[r²SCAN] zinc-blende BeS in F4̄3m: cell volume V = 115.7 Å³, number of formula units Z = 4
[rVV10] GeO₂Sn in P4mm: cell volume V = 67.18 Å³, number of formula units Z = 1
[GGA-PBEsol] Pb₄PdPtSr₂ in Amm2: volume of the conventional unit cell (16 atoms) = 416.7 Å³
[HSE06] LaAu4Sb in F-43m: cell volume (24 atoms) = 521.2 Å³
[r2SCAN+D3(BJ)] S₃SeW₂ in P3m1: unit-cell volume = 111.4 Å³, number of formula units Z = 1, volume per atom = 18.57 Å³
[r2SCAN+D4] wurtsalt N₂ZnZr: cell volume = 48.72 Å³, number of formula units Z = 1
[r²SCAN] O₆RhTiV in P4̄2₁m: unit cell volume (18 atoms) = 185.0 Å³
[r2SCAN+SOC] BiTe₄Tl₃ in I4/mmm: cell volume (Z = 2) = 535.8 Å³, volume per atom = 33.49 Å³
[r²SCAN] Li₄O₅Os in P1̄: volume of the unit cell (Z = 2) = 171.4 Å³
[r2SCAN+rVV10] Br₂C₃Hf₄ in P3̄m1: volume of the unit cell = 145.0 Å³, number of formula units Z = 1
[HSE06] Ba₂LaO₆Sb in Fm3̄m: unit-cell volume = 646.4 Å³, number of formula units Z = 4
[r²SCAN] CaCdNaPt₂ in Pmmm: cell volume = 216.0 Å³, number of atoms in the cell = 10, volume per atom = 21.60 Å³
[r2SCAN+D3(BJ)] C₁₂H₆Se₆ in C2/c: cell volume = 1452 Å³, number of formula units Z = 4, volume per atom = 15.13 Å³
[GGA-PBEsol] AsCa₂N₃ in Cmc2₁: unit cell volume = 360.2 Å³, number of atoms in the cell = 24
[B3LYP] CdI2-type I₂Mn (remark: it relaxed far from the starting structure): unit cell volume = 178.6 Å³, number of atoms in the cell = 3, volume per atom = 59.52 Å³
[r2SCAN+U] Ga₂Ni₂O₅ in Pmma: unit cell volume = 359.6 Å³, number of atoms in the cell = 36, volume per atom = 9.990 Å³
[r2SCAN+rVV10] AlBaLaSe₄ in P2₁/m: volume of the unit cell = 403.2 Å³, number of atoms in the cell = 14
[GGA-PBEsol] In2GaNSb2 in P3m1: cell volume = 153.9 Å³, number of formula units Z = 1, volume per atom = 25.66 Å³
[r²SCAN] Cu₃La₄O₁₂Rh in P2₁/c: conventional cell volume (Z = 2) = 476.4 Å³
[GGA-PBE] GeLiNbO₅ in Pnma: unit cell volume = 404.7 Å³, number of atoms in the cell = 32
[r2SCAN+rVV10] CaGe2Cl4 in P-3m1: volume of the conventional unit cell = 195.2 Å³, number of atoms in the cell = 7
[GGA-PBEsol] Cs2KCu44Ag6 in P-3m1: conventional cell volume (53 atoms) = 865.0 Å³
[r²SCAN] Li2TlBiI4Br2 in P1: cell volume V = 382.3 Å³, number of formula units Z = 1
[vdW-DF] TaTiVSi6 in Fmm2: cell volume (36 atoms) = 527.2 Å³